DFT results

We ran DFT-r2SCAN on Ag<sub>2</sub>CdSiS<sub>4</sub> (I-42m) (300 K) and found that its frequency at which the normalised accumulated lattice thermal conductivity for 100 nm crystallites reaches 50% is 33 cm-1 and its frequency at which the normalised accumulated lattice thermal conductivity for 100 nm crystallites reaches 90% is 170 cm-1. We ran DFT-r2SCAN on niobium pentoxide (Nb<sub>2</sub>O<sub>5</sub>) (P2<sub>1</sub>2<sub>1</sub>2<sub>1</sub>) (300 K) and found that its frequency at which the normalised accumulated lattice thermal conductivity for 100 nm crystallites reaches 50% is 61 cm-1 and its frequency at which the normalised accumulated lattice thermal conductivity for 100 nm crystallites reaches 90% is 220 cm-1. We ran r²SCAN+rVV10 on PdGeS<sub>3</sub> (C2/m) (300 K) and found that its frequency at which the normalised accumulated lattice thermal conductivity for 100 nm crystallites reaches 50% is 88 cm-1 and its frequency at which the normalised accumulated lattice thermal conductivity for 100 nm crystallites reaches 90% is 156 cm-1. When NaLiNi(PO4)F (P21/c) (at 300 K) is calculated with r²SCAN+U, the frequency at which the normalised accumulated lattice thermal conductivity for 100 nm crystallites reaches 50% is 74 cm-1 and the frequency at which the normalised accumulated lattice thermal conductivity for 100 nm crystallites reaches 90% is 216 cm-1.